Computed values

[r²SCAN] Li3CmAs2 (space group #164): interband onset = 0.98 eV, sunlight absorbed by an opaque piece = 63 %, daylight through a 10 nm film = 35 %, width of hyperbolic range = 0.00 eV, mean interband ε2 from 800 to 2500 nm = 2.2
[r2SCAN+rVV10] RuSe2 (space group #12): interband onset = 0.44 eV, sunlight absorbed by an opaque piece = 54 %, daylight through a 10 nm film = 22 %, width of hyperbolic range = 0.00 eV, mean interband ε2 from 800 to 2500 nm = 12
[r2SCAN+U] CuAsTeO6 (space group #163): interband onset = 0.79 eV, sunlight absorbed by an opaque piece = 85 %, daylight through a 10 nm film = 81 %, width of hyperbolic range = 0.00 eV, mean interband ε2 from 800 to 2500 nm = 1.3
[r²SCAN] CoP3 skutterudite: interband onset = 1.57 eV, sunlight absorbed by an opaque piece = 57 %, daylight through a 10 nm film = 27 %, mean interband ε2 from 800 to 2500 nm = 0.40
[r²SCAN] Sc4Se5S (space group #12): interband onset = 1.94 eV, sunlight absorbed by an opaque piece = 68 %, daylight through a 10 nm film = 42 %, width of hyperbolic range = 0.00 eV, mean interband ε2 from 800 to 2500 nm = 0.08